Simulation summary

We ran HSE06+SOC on positive charge carriers (holes) in As₂Te₂S [P1̄] and found that its Seebeck coefficient S at T = 600 K and doping concentration 1e+18 cm⁻³ is 571 μV K⁻¹, its Seebeck coefficient S at T = 600 K and doping concentration 1e+19 cm⁻³ is 389 μV K⁻¹, its Seebeck coefficient S at T = 600 K and doping concentration 1e+20 cm⁻³ is 200 μV K⁻¹ and its Seebeck coefficient S at T = 600 K and doping concentration 1e+21 cm⁻³ is 66 μV K⁻¹.